Simulation summary

CaIr2Ga3 [Cmcm] by r2SCAN => energy above the convex hull 11 meV atom⁻¹, E_coh 4.77 eV per atom, electronic DOS g(EF) 0.42 per eV per atom, Sommerfeld constant without mass enhancement 5.94 mJ/(mol K²), density ρ 9.81 g cm⁻³, ΔEf with SOC -0.611 eV per atom
ScRuRhGe [F-43m] by r2SCAN => energy above the convex hull 0.0 meV atom⁻¹, E_coh 5.72 eV per atom, electronic DOS g(EF) 0.10 per eV per atom, Sommerfeld constant without mass enhancement 0.96 mJ/(mol K²), density ρ 9.13 g cm⁻³
Ag₂CdSnTe₃S [Cm] by r²SCAN+rVV10 => vibrational entropy at 50 K 85.6 J/(mol K), vibrational entropy at 100 K 175.2 J/(mol K), vibrational entropy at 200 K 293.6 J/(mol K), vibrational entropy at 298 K 369.6 J/(mol K), vibrational entropy at 600 K 506.4 J/(mol K), vibrational entropy at 1000 K 607.2 J/(mol K)
LaNbNi₁₀ [Pmmm] by r2SCAN => energy above the convex hull 94 meV atom⁻¹, E_coh 4.86 eV per atom, electronic DOS g(EF) 0.77 per eV per atom, Sommerfeld constant without mass enhancement 21.7 mJ/(mol K²), density ρ 8.72 g cm⁻³